Calculated properties

## orthorhombic Ta₆Nb₅Sb (space group Immm)
DFT-r2SCAN results
R at λ = 450 nm: 49 %
R at λ = 550 nm: 51 %
R at λ = 633 nm: 55 %
R at λ = 650 nm: 57 %

## orthorhombic TaW₂MoB₄ (space group Pmm2)
DFT-r2SCAN results
5d-projected electron count per Ta site in the occupied bands: 4.0
occupied Ta 5d band centre relative to EF: -4.09 eV
5d-projected electron count per W site in the occupied bands: 4.9
occupied W 5d band centre relative to EF: -4.12 eV
4d-projected electron count per Mo site in the occupied bands: 5.2
occupied Mo 4d band centre relative to EF: -4.01 eV

## triclinic Hg₃Cd₈RuTe₁₂ (10-1) surface (space group P1)
r2SCAN+rVV10 results
surface energy σ: 0.34 J/m^2

## cubic Sr₂Pb (space group Fm-3m)
DFT-r2SCAN results
ΔHf: -0.69 eV per atom

## marcasite FeTe2 (space group Pnnm), Fe vacancy, in the growth that favours it most
r2SCAN with HSE06 band edges results
remark: further charges may be stable
defect formation energy E^f for a mid-gap Fermi level: 0.66 eV

## tetragonal Ni₃CuAl₂ (space group P4/mmm)
DFT-HSE06 results
mean atomic volume: 11.5 Å³ per atom

## cubic VH₂(111)/orthorhombic Bi₂TeO₆(111) stack
r2SCAN+rVV10 with HSE06 band edges results
remark: this method failed a lab check: a barrier's change between two metals on one substrate
electron injection barrier: 0.25 eV
hole injection barrier: 2.71 eV

## monoclinic ZrS₃ (space group P2₁/m), -3% uniaxial strain along [010]
GFN1-xTB (tight binding) results
remark: doubtful: it relaxed to a cell whose proportions differ from the given one's by over 8%; without LO-TO splitting
ω_max(Γ): 483 cm-1
experimental value: unstrained ZrS3 (P21/m): highest zone-centre phonon = 529 cm⁻¹ (298 K, Ag mode, Raman)